Bi2SiO5 (Cmc21), interstitial H by DD-RSH-CAM -> transition level above valence band (+1/-1) 4.27 eV, transition level below conduction band (+1/-1) 0.66 eV
non-crystalline In2O3, vanadium replacing In, mean across sites by HSE06 (remark: this method failed its lab check; a learned potential made the glass; often metastable) -> transition level above valence band (+1/0) 2.71 eV, transition level below conduction band (+1/0) -0.59 eV
TlCd(NO2)3 (R3), O vacancy, site 9b at 0.11 0.38 0.43 by r2SCAN with HSE06 band edges -> transition level above valence band (+2/+1) 0.11 eV, transition level below conduction band (+2/+1) 3.75 eV, transition level above valence band (+1/0) 1.68 eV, transition level below conduction band (+1/0) 2.17 eV, transition level above valence band (0/-1) 3.21 eV, transition level below conduction band (0/-1) 0.64 eV
ZnAl2S4 (Fd-3m), Al vacancy by r2SCAN with HSE06 band edges (remark: further charges may be stable) -> transition level above valence band (+3/+2) 0.19 eV, transition level below conduction band (+3/+2) 3.25 eV, transition level above valence band (+2/+1) 0.67 eV, transition level below conduction band (+2/+1) 2.76 eV, transition level above valence band (+1/-1) 1.37 eV, transition level below conduction band (+1/-1) 2.06 eV
delafossite AgAlO2 (R-3m), V_{Al} by HSE06 -> transition level above valence band (-2/-3) 1.19 eV, transition level below conduction band (-2/-3) 1.62 eV
Ba2MgSi2O7 (P-421m), Li on Mg's site by HSE06 (remark: further charges may be stable) -> transition level above valence band (0/-1) 1.00 eV, transition level below conduction band (0/-1) 5.27 eV
wurtzite GaN (P63mc), (O_{N}–Li_{Ga}) defect complex by r2SCAN -> transition level above valence band (+1/0) -0.10 eV, transition level above valence band (0/-1) 0.30 eV
tetragonal CaAl2Te4 (P4/nbm), La_{Ca} by r2SCAN+rVV10 with HSE06 band edges (remark: further charges may be stable) -> transition level above valence band (+1/0) 1.95 eV, transition level below conduction band (+1/0) 0.03 eV
monoclinic MgCd2Te3 (Cc), F_{Te}, on the 4a site, fractional coordinates 0.38, 0.42, 0.13 by r2SCAN+rVV10 with HSE06 band edges -> transition level above valence band (+1/-1) 1.39 eV, transition level below conduction band (+1/-1) 0.76 eV
monoclinic BaMo3O10 (P21/c), C_{O}, on the 4e position, fractional coordinates 0.37, 0.12, 0.11 by r2SCAN with HSE06 band edges -> transition level above valence band (+4/+3) 2.88 eV, transition level below conduction band (+4/+3) 0.88 eV
monoclinic Zn2Sn2As3P (C2), O_{P} by r2SCAN+rVV10 with HSE06 band edges (remark: further charges may be stable) -> transition level above valence band (+1/-1) 0.48 eV, transition level below conduction band (+1/-1) 0.49 eV
tetragonal YVO4 (I41/amd), Mo_{V} by r2SCAN with HSE06 band edges (remark: further charges may be stable) -> transition level above valence band (+1/0) 3.51 eV, transition level below conduction band (+1/0) 0.98 eV